PrAuSn (P63mc), negative charge carriers (e⁻) / hybrid DFT (HSE06) / Seebeck coefficient α for a doping density of 1e+18/cm³ at 600 K: -20 μV/K / Seebeck coefficient α for a doping density of 1e+19/cm³ at 600 K: -21 μV/K / Seebeck coefficient α for a doping density of 1e+20/cm³ at 600 K: -30 μV/K / Seebeck coefficient α for a doping density of 1e+21/cm³ at 600 K: -59 μV/K
Pd(NO3)2 (P21/c), V_O, 4e site (0.33, 0.19, 0.96) / r2SCAN+rVV10 with HSE06 band edges / emission linewidth at 300 K for hole capture by the -1 charge state: 0.36 eV
CsAuC2 (P4/mmm) / DFT (r2SCAN) / frequency of the highest phonon mode: 2021 cm⁻¹ / average phonon frequency ⟨ω⟩: 362 cm⁻¹ / Debye temperature from the first moment of the phonon density of states: 693 K / largest phonon band gap: 1334 cm⁻¹ / vibrational energy at 0 K: 67.2 meV/atom / specific heat at constant volume at 298 K: 0.226 J/(g K)
In2Ga2B4AsP7 (P1), P1-type order, 17% pairs of dissimilar atoms / hybrid DFT (HSE06) / density: 4.362 g/cm^3 / average nearest-neighbor distance: 2.102 Å / length of lattice vector a: 6.171 Å / lattice constant b: 7.125 Å / c: 7.358 Å
SrNbOsGa (F-43m) / DFT (LDA) / frequency of the lowest Γ-point optical mode (negative values denote imaginary frequencies): 126.2 cm⁻¹
Rb3Sc3NpS8 (R-3m) / r2SCAN+rVV10 / basal-plane hole effective mass: 7.4 m_0 / effective mass of holes in the c direction: 12 m_0
scheelite-type ScVO4, Lu_V, substituted fraction x = 1/8 / r2SCAN+D3(BJ)-ATM / net spin magnetisation per cell: 2 μB / highest spin magnetic moment among all atomic sites: 0.308 μB
β-Al2TiO5 (Cmcm) / DFT (r2SCAN) / heat of formation: -3.29 eV/atom [experiment: formation enthalpy = -2607.1 kJ/mol (rhomb, 298 K)]
FeTa2O6 (C2/m), (010) surface, 5.6 Å film / PBEsol+DMFT / maximum long-time d-shell magnetic moment in the paramagnetic phase: 3.879 μB / largest instantaneous d-shell magnetic moment: 3.897 μB
RbMn3O6 (C2/m) / r2SCAN with spin–orbit coupling / magnetocrystalline anisotropy K: 0.75 MJ/m³ / magnetocrystalline anisotropy energy: 0.23 meV per magnetic atom
ilmenite-type MgSnO3 (R-3), Al_Mg / r2SCAN with HSE06 band edges (remark: further charges may be stable) / transition level ε(0/1+) measured down from the CBM: 0.04 eV
TaVGe2 (P21) / DFT (r2SCAN) (remark: the magnetic order is undecided) / maximum on-site magnetic moment: 0.29 μB / net magnetization: 0.00 T / absolute spin polarisation at the Fermi level: 0.00 % / energy advantage of parallel spin alignment over the best alternative arrangement: 0.0 meV per magnetic atom